At the r2SCAN meta-GGA level, hexagonal RhTa3Zr2 (#194) shows a volume-specific absorption cross-section σ_abs/V of a small sphere in H₂O (400–700 nm) of 14 μm²/μm³ and a volume-specific absorption cross-section σ_abs/V of a small sphere in H₂O (700–1350 nm) of 3.5 μm²/μm³.
At the r2SCAN meta-GGA level, orthorhombic Ir5NbTi6 (#65) shows a volume-specific absorption cross-section σ_abs/V of a small sphere in H₂O (400–700 nm) of 11 μm²/μm³ and a volume-specific absorption cross-section σ_abs/V of a small sphere in H₂O (700–1350 nm) of 3.3 μm²/μm³.